Task: estimate the MACE-MPA-0 (machine-learned potential) result for Mg2ZnCu2O5 (Imm2).
Answer: cell volume 243.5 Å³ and number of formula units Z 2